DFT results

At the r2SCAN0 level, In5La3O12 in Ia-3d shows a calculated band-gap energy of 4.84 eV.

At the r2SCAN level, PdGe2 in Cmce shows an intraband plasma frequency of 4.99 eV, an rms Fermi velocity ⟨v_F²⟩^(1/2) of 7.07 ×10⁵ m/s, a ρλ of 14.9 ×10⁻¹⁶ Ω m², a lowest plasma frequency ω_p of 3.06 eV, an ω_p,max of 5.77 eV and a ρλ product along the best axis of 11.5 ×10⁻¹⁶ Ω m².

At the r2SCAN+rVV10 level, Bi6Rb2O3S6Cl2 in P-1 shows a magnetization M of 0.00 μB/atom.

At the r2SCAN with HSE06 band edges level, C vacancy in Ho2Si4CN6 in P21/c (remark: further charges may be stable) shows a zero-phonon energy for hole capture at a centre of charge +1 of 2.29 eV, a relaxation energy for hole capture in charge state +1 of 0.92 eV, an average phonon energy ⟨ħω⟩ for hole trapping at a defect of charge +1 of 62 meV, a classical activation energy for non-radiative capture of a hole by the defect with charge +1 of 0.51 eV, a peak emission energy E_em for hole capture at charge +1 (if radiative) of 1.37 eV and a photoluminescence linewidth at 300 K for recombination of a valence-band hole with the defect in charge state +1 of 0.62 eV.

At the HSE06 level, a V_Te center in Mg2Te2O7 in Cm shows a (+1/-1) thermodynamic transition level above the valence band edge of 2.06 eV, a (+1/-1) thermodynamic transition level below the conduction band edge of 2.43 eV, a (-1/-2) thermodynamic transition level above the valence band edge of 2.65 eV and a (-1/-2) thermodynamic transition level below the conduction band edge of 1.84 eV.

At the HSE06 with spin–orbit coupling level, CdSrGe in Pnma shows an undoped thermopower at 300 K with ∇T along c of -37 μV K⁻¹, an undoped thermopower at 600 K with ∇T along c of -51 μV K⁻¹ and an undoped thermopower at 900 K with ∇T along c of -55 μV K⁻¹.

At the PBEsol level, LaLiGe2 (001) in Pnma (16.2 Å thick) shows a WF of 3.51 eV.

At the r2SCAN level, Hf2YbH7 in I4mm shows an average Bader charge of Yb of 1.49 e, an average Bader charge of Hf of 1.77 e and an average Bader charge of H of -0.72 e.

At the HSE06 level, GaCuMg2Se4 in I-4 (2 GPa) shows a lattice constant a of 5.723 Å, a lattice parameter c of 11.43 Å, a ρ_calc of 4.418 g/cm^3, a mean nearest-neighbor separation of 2.442 Å, a shortest Mg nearest-neighbour distance of 2.533 Å and a maximum distance from Mg to its first-shell neighbors of 2.551 Å.

According to r2SCAN, Co4FeTi5 in P4/mmm has an intraband plasma frequency of 4.14 eV, an rms Fermi velocity ⟨v_F²⟩^(1/2) of 4.00 ×10⁵ m/s, a ρλ of 12.2 ×10⁻¹⁶ Ω m², a lowest plasma frequency ω_p of 3.91 eV, an ω_p,max of 4.24 eV and a ρλ product along the best axis of 11.3 ×10⁻¹⁶ Ω m².

According to r2SCAN+U+rVV10, FeSrTl2Cl6 in P21/c has a calculated minimum direct band gap of 3.15 eV and a calculated band-gap energy (incl. SOC) of 3.13 eV.

At the r2SCAN level, olivine-type Ca2SiS4 (at a temperature of 300 K) shows an intragrain lattice thermal conductivity along a for a grain size of 100 nm of 1.7 W/m-K, a single-grain lattice thermal conductivity κ_l (b axis, 100 nm grain) of 2.6 W/m-K and a grain-interior phonon thermal conductivity parallel to c at 100 nm grain size of 3.7 W/m-K.